Simulation summary

Calculations on Sc6ReO12 [R-3] with r2SCAN yield a NN Re–O separation of 1.92 Å and a NN Sc–O separation of 2.04 Å.
Calculations on YFeIrGe$_{2}$ [I$\bar{4}$m2] with r2SCAN yield a NN Fe–Ge separation of 2.44 Å, a NN Ir–Ge separation of 2.44 Å and a NN Y–Ge separation of 3.12 Å.
With r2SCAN, we obtain for Fe$_{2}$TaSi [Cmcm] a NN Fe–Si separation of 2.31 Å and a NN Ta–Si separation of 2.63 Å.
With r²SCAN+rVV10, we obtain for C$_{20}$H$_{24}$N$_{8}$O$_{6}$S$_{6}$ [P$\bar{1}$] a NN H–N separation of 1.01 Å, a NN C–H separation of 1.08 Å, a shortest N–N distance of 1.27 Å, a NN C–N separation of 1.32 Å, a shortest C–C distance of 1.34 Å and a NN O–S separation of 1.47 Å.
Calculations on UFe₆Ga₆ [#71] with r2SCAN yield a shortest Fe–Fe distance of 2.49 Å, a NN Fe–Ga separation of 2.52 Å, a shortest Ga–Ga distance of 2.61 Å and a NN U–Ga separation of 2.92 Å.
With r2SCAN, we obtain for NiCu3 [P2/m] a shortest Cu–Cu distance of 2.42 Å and a NN Ni–Cu separation of 2.44 Å.
With r²SCAN+rVV10, we obtain for Sn$_{3}$Sb [Imm2] a NN Sn–Sb separation of 3.03 Å and a shortest Sn–Sn distance of 3.05 Å.
With r2SCAN, we obtain for CePuIr$_{2}$P$_{2}$ [P$\bar{3}$m1] a NN Ir–P separation of 2.37 Å, a NN Pu–Ir separation of 2.99 Å and a NN Ce–P separation of 3.01 Å.
With r2SCAN, we obtain for FeNi$_{4}$Ru [P$\bar{1}$] a NN Fe–Ni separation of 2.45 Å, a shortest Ni–Ni distance of 2.45 Å and a shortest Ru–Ru distance of 2.46 Å.
Calculations on Nd$_{2}$HfS$_{5}$ [Pnma] with r2SCAN yield a NN Hf–S separation of 2.54 Å and a NN Nd–S separation of 2.90 Å.
With r²SCAN+rVV10, we obtain for CsK$_{2}$InP$_{2}$ [Ibam] a NN In–P separation of 2.64 Å, a NN K–P separation of 3.22 Å and a shortest Cs–Cs distance of 3.49 Å.
With r²SCAN+U, we obtain for Sr$_{2}$Cr$_{2}$O$_{7}$ [P$\bar{1}$] a NN Cr–O separation of 1.64 Å and a NN Sr–O separation of 2.50 Å.